formula	symmetry	method	result
Ba$_2$Cu$_2$CoAmO$_7$	Pmmm, #47	r²SCAN+U	abs(m$_{spin}$) on Co (SOC) 2.01 μB; abs(m$_{spin}$) on Am (SOC) 4.96 μB; total spin magnetic moment with spin-orbit coupling 7.44 μB per formula unit
RbNiPu$_2$S$_4$	Cmcm, #63	DFT-r2SCAN	abs(m$_{spin}$) on Ni (SOC) 0.82 μB; abs(m$_{spin}$) on Pu (SOC) 4.50 μB; total spin magnetic moment with spin-orbit coupling 8.72 μB per formula unit
CsPbMnCl$_6$	P1, #1	r²SCAN+U+rVV10	abs(m$_{spin}$) on Mn (SOC) 3.72 μB; total spin magnetic moment with spin-orbit coupling 4.00 μB per formula unit
PaOAt$_2$	R3m, #160	r²SCAN+rVV10	abs(m$_{spin}$) on Pa (SOC) 0.60 μB; total spin magnetic moment with spin-orbit coupling 0.97 μB per formula unit
V$_3$WCr$_2$	P4/mmm, #123	DFT-r2SCAN	abs(m$_{spin}$) on Cr (SOC) 1.63 μB
RbTlFe$_2$Br$_8$	P$\bar{1}$, #2	r²SCAN+U+rVV10	abs(m$_{spin}$) on Fe (SOC) 3.88 μB
CeMnIrSi2	I-4m2	DFT-r2SCAN	abs(m$_{spin}$) on Ce (SOC) 0.73 μB; abs(m$_{spin}$) on Mn (SOC) 3.28 μB
V$_2$MoTe$_6$	C2/m, #12	r²SCAN+rVV10	abs(m$_{spin}$) on V (SOC) 1.47 μB; abs(m$_{spin}$) on Mo (SOC) 1.29 μB
InGa2UBr8	P2/m	r²SCAN+rVV10	abs(m$_{spin}$) on U (SOC) 2.59 μB; total spin magnetic moment with spin-orbit coupling 2.90 μB per formula unit
AcGaNpO$_6$	P312, #149	DFT-r2SCAN	abs(m$_{spin}$) on Np (SOC) 0.95 μB; total spin magnetic moment with spin-orbit coupling 0.95 μB per formula unit
KSrFeAmO$_6$	F$\bar{4}$3m, #216	r²SCAN+U	abs(m$_{spin}$) on Fe (SOC) 3.80 μB; abs(m$_{spin}$) on Am (SOC) 3.30 μB; total spin magnetic moment with spin-orbit coupling 7.86 μB per formula unit
Ag3UI2F6	C2/m	r²SCAN+U	abs(m$_{spin}$) on U (SOC) 0.82 μB; total spin magnetic moment with spin-orbit coupling 0.94 μB per formula unit